When CoRu2Ni (Cm, monoclinic) is calculated with PBEsol, the unit-cell volume is 95.29 Å³ and the number of atoms in the cell is 8.
When In2Al2As3P (R3m, rhombohedral) is calculated with PBEsol, the unit-cell volume (hexagonal axes) is 594.0 Å³ and the number of formula units Z is 3.
We ran r2SCAN on CaZnP14 (Pnma, orthorhombic) and found that its cell volume V is 1309 Å³ and its number of formula units Z is 4.
We ran PBEsol on Sc4As3S (Cmmm, orthorhombic) and found that its unit cell volume is 306.2 Å³, its number of atoms in the cell is 16 and its volume per atom is 19.14 Å³.
When InScN2 (I-42d, tetragonal) is calculated with PBEsol, the cell volume is 236.1 Å³ and the number of formula units Z is 4.
When CrB-type ScSi is calculated with vdW-DF2, the volume of the unit cell is 151.3 Å³, the number of atoms in the cell is 8 and the volume per atom is 18.91 Å³.
We ran r2SCAN on K3Na3La4O9 (R3m, rhombohedral) and found that its cell volume (hexagonal axes, Z = 3) is 986.7 Å³.
We ran r²SCAN+rVV10 on Ba4ZnGaN4 (Cmmm, orthorhombic) and found that its unit cell volume (Z = 2) is 442.4 Å³ and its volume per atom is 22.12 Å³.